Calculated properties

[hybrid DFT (HSE06)] orthorhombic ClFSn [Pnma]: computed smallest valence-to-conduction band separation at the same k-point = 4.28 eV
[r²SCAN+rVV10] hexagonal CNb3P2 [P63/mmc]: volume = 14.3 Å^3/atom